Computed values

With mTASK, we obtain for Al5P4As in I-4m2 a hole eff. mass (directional harmonic avg.) of 0.423 m0.
With AM05, we obtain for B5AlN4P2 in R3 a hole eff. mass (directional harmonic avg.) of 0.822 m0.
Calculations on C12H14N4O2 in P2_1/c (under 3 GPa pressure) with rVV10 (remark: doubtful) yield a hole eff. mass (directional harmonic avg.) of 6.275 m0.
With SCAN, we obtain for Ag2MgSiO4 in I-4 (remark: doubtful) a hole eff. mass (directional harmonic avg.) of 2.361 m0.
Calculations on C14H22CuN4 in P-1 (under 0.5 GPa pressure) with r²SCAN+D3(BJ) (remark: doubtful) yield a hole eff. mass (directional harmonic avg.) of 6.605 m0.
Calculations on Al2Se3S2 in Cm (on the lattice of Ga2Se3S2) with DFT (r2SCAN) (remark: doubtful) yield a hole eff. mass (directional harmonic avg.) of 2.873 m0.
Calculations on Cs2PdSe2 in Immm with DFT (LDA) yield a hole eff. mass (directional harmonic avg.) of 1.111 m0.
Calculations on Ti2Rh2SbAs in P-4m2 with MGGAC yield a hole eff. mass (directional harmonic avg.) of 0.613 m0.